According to r2SCAN+rVV10, KBa2O (Cmme) has a unit-cell volume of 874.2 Å³ and a number of formula units Z of 4.
According to HSE06+D3, Bi2Ge2TeSe4 (P-3m1) has a unit-cell volume (Z = 1) of 228.4 Å³.
According to r2SCAN, PdAuPb (Pnma) has a cell volume V (Z = 4) of 241.2 Å³.
According to PBEsol, BaCuSeF (P4/nmm) has a volume of the unit cell (Z = 2) of 157.1 Å³.